Computed values

We ran r2SCAN+rVV10 on CsAg2Cl3 in Immm and found that its unit cell volume is 330.0 Å³ and its number of formula units Z is 2. We ran r²SCAN on Mg4 Se5 Zn1 in Cmc21 and found that its unit cell volume is 1020 Å³, its number of formula units Z is 4 and its volume per atom is 25.49 Å³. We ran r2SCAN+rVV10 on C1 Mg2 N2 O1 in P4/mmm and found that its unit cell volume (Z = 1) is 76.08 Å³ and its volume per atom is 12.68 Å³. We ran SevenNet-0 (machine-learned potential) on Al1 Ni3 Rh3 Ru1 in R3m and found that its unit cell volume (hexagonal axes, Z = 3) is 307.4 Å³. We ran r²SCAN on Cu2 Ga1 Zr2 in P4/mbm and found that its unit cell volume (10 atoms) is 168.8 Å³. When Hf5 N4 in R-3m is calculated with r²SCAN, the unit cell volume (hexagonal axes) is 346.4 Å³ and the number of atoms in the cell is 27. When Lu1 Ni2 Si2 in I4/mmm is calculated with optB88-vdW, the unit cell volume is 145.6 Å³, the number of atoms in the cell is 10 and the volume per atom is 14.56 Å³. When I4 K1 Li3 in Pm-3m is calculated with PET-OMAD-S (machine-learned potential), the unit cell volume (8 atoms) is 250.5 Å³ and the volume per atom is 31.32 Å³. When Cd1 Mg1 Se5 Zn3 in R3m is calculated with r²SCAN, the unit cell volume (hexagonal axes) is 738.3 Å³, the number of formula units Z is 3 and the volume per atom is 24.61 Å³. We ran GGA-PBEsol on S2 Se1 Sn2 Te1 in P21/m and found that its unit cell volume is 311.1 Å³ and its number of formula units Z is 2. When Au2 Cl6 Cs1 Li1 in I-4m2 is calculated with r²SCAN, the unit cell volume (20 atoms) is 581.6 Å³. We ran PET-OMAD-S (machine-learned potential) on reidite (ZrSiO4) in I41/a and found that its unit cell volume (Z = 4) is 234.6 Å³. We ran SCAN+rVV10 on Ge1 H4 in I-43m and found that its unit cell volume (10 atoms) is 138.3 Å³ and its volume per atom is 13.83 Å³. When Cl5 Hg1 Li1 Tl2 in Cmc21 is calculated with r2SCAN+rVV10, the unit cell volume is 941.4 Å³, the number of atoms in the cell is 36 and the volume per atom is 26.15 Å³. We ran PET-MAD-S 1.6+D3(BJ) (machine-learned potential) on Ne in Fm-3m and found that its unit cell volume (4 atoms) is 67.77 Å³. When Mg2Zn2SeS3 in C2 is calculated with PET-OMat-S (machine-learned potential), the unit cell volume is 359.9 Å³ and the number of formula units Z is 2. We ran r2SCAN+U+rVV10 on Sr2VCl6 in P21/c and found that its unit cell volume (Z = 2) is 443.7 Å³. We ran r²SCAN on K1 Na1 Rb1 Sb1 in P63mc and found that its unit cell volume (8 atoms) is 315.9 Å³ and its volume per atom is 39.48 Å³. We ran AM05 on perovskite SmScO3 and found that its unit cell volume is 250.4 Å³ and its number of formula units Z is 4. When NbMoGa6 in P4/mmm is calculated with MACE-MPA-0 (machine-learned potential), the unit cell volume (Z = 1) is 122.9 Å³ and the volume per atom is 15.36 Å³. We ran r²SCAN on Ge1 Mn3 N1 in I4/mcm and found that its unit cell volume (Z = 4) is 250.8 Å³. We ran GGA-PBEsol on Cr5 I4 P4 in P3m1 and found that its unit cell volume (Z = 1) is 269.4 Å³. When pyrite FeS2 is calculated with GGA-PBEsol, the unit cell volume is 151.3 Å³, the number of atoms in the cell is 12 and the volume per atom is 12.61 Å³. When WC in Cmcm is calculated with GGA-PBEsol, the unit cell volume (8 atoms) is 87.83 Å³.